Computed values

When iron digermanide (FeGe2) (space group Fm-3m, #225) is calculated with PBEsol+DMFT at 600 K with a fixed double counting, the percentage of magnetic-ion-derived states at the poorer edge of the DMFT gap E_g, reported as 0 if E_g is zero or set by a wide band is 0.00 % and the electronic heat capacity coefficient by DMFT is 14.7 mJ/(mol K²). We ran DFT-r2SCAN on Mg5Ir2Cu (space group Pbam) and found that its E_hull is 100 meV atom⁻¹, its crystal binding energy relative to isolated atoms is 3.56 eV/atom, its Fermi-level density of states is 0.37 per eV per atom, its unrenormalised electronic heat capacity coefficient is 6.88 mJ/(mol K²), its mass per unit volume is 7.40 g/cm3 and its SOC-corrected formation energy is -0.204 eV/atom.